According to DFT (r2SCAN), SrAl₄ [I4/mmm] has a phonon entropy at 50 K of 12.0 J/(mol K), a phonon entropy at 100 K of 43.5 J/(mol K), a phonon entropy at 200 K of 103.0 J/(mol K), a phonon entropy at 298 K of 146.5 J/(mol K), a phonon entropy at 600 K of 229.0 J/(mol K) and a phonon entropy at 1000 K of 292.0 J/(mol K).
At the r²SCAN+rVV10 level, USb₂O₆ [C2/m] shows a phonon entropy at 50 K of 21.6 J/(mol K), a phonon entropy at 100 K of 64.8 J/(mol K), a phonon entropy at 200 K of 146.7 J/(mol K), a phonon entropy at 298 K of 212.4 J/(mol K), a phonon entropy at 600 K of 349.2 J/(mol K) and a phonon entropy at 1000 K of 458.1 J/(mol K).